{"compound": "TiNbO4", "space_group": "C2/m", "method": "r2SCAN+U", "net spin moment [μB per atom]": 0.0}